First-principles data

We ran DFT-r2SCAN on amorphous Ge21Se46S33 (remark: a learned potential made the glass) and found that its static k value is 6.497.
When amorphous 57.9Al2O3·29Ta2O5·13.1ZrO2 is calculated with DFT-r2SCAN (remark: a learned potential made the glass), the static k value is 12.465.